First-principles data

Task: estimate the PBEsol+DMFT result for intermetallic W₄Ru (space group I4/m, no. 87).
Answer: electronic heat capacity coefficient 11.065 mJ/(mol K²)

Task: estimate the PBEsol+DMFT result for Ti2Co4GaAl (space group P4/mmm) (P4/mmm order with 67% unlike pairs).
Answer: electronic heat capacity coefficient 32.152 mJ/(mol K²)

Task: estimate the PBEsol+DMFT result for intermetallic Ti₂ZrNi (space group P4/mmm, no. 123).
Answer: electronic heat capacity coefficient 10.276 mJ/(mol K²)

Q: What does PBEsol+DMFT give for RuPt (space group Pmma) (on the lattice of FePt)?
A: The electronic heat capacity coefficient is 7.882 mJ/(mol K²).

Q: What does PBEsol+DMFT give for an atomically thin sheet of VSe₂ (vanadium diselenide) (space group R3m, no. 160) (1-layer slab)?
A: The electronic heat capacity coefficient is 15.429 mJ/(mol K²).

Task: estimate the PBEsol+DMFT result for Ni7Cu2 (space group C2/m).
Answer: electronic heat capacity coefficient 137.97 mJ/(mol K²)

Q: What does PBEsol+DMFT give for NbAl (space group Cmcm)?
A: The electronic heat capacity coefficient is 1.672 mJ/(mol K²).

Q: What does PBEsol+DMFT give for V₂MnSi₆ (vanadium manganese silicide) (space group C222, no. 21)?
A: The electronic heat capacity coefficient is 20.439 mJ/(mol K²).

Q: What does PBEsol+DMFT give for GdRu2Si2 (space group I4/mmm)?
A: The electronic heat capacity coefficient is 5.835 mJ/(mol K²).

Task: estimate the PBEsol+DMFT result for 1T-palladium diselenide (PdSe2).
Answer: electronic heat capacity coefficient 3.093 mJ/(mol K²)

Q: What does PBEsol+DMFT give for V₃ZnN₂ (vanadium zinc nitride) (space group P6₃/mmc, no. 194) (at the lattice parameters of Ti₃ZnN₂)?
A: The electronic heat capacity coefficient is 20.994 mJ/(mol K²).

Q: What does PBEsol+DMFT give for intermetallic ZrCoCuZn (space group F4̄3m, no. 216)?
A: The electronic heat capacity coefficient is 20.440 mJ/(mol K²).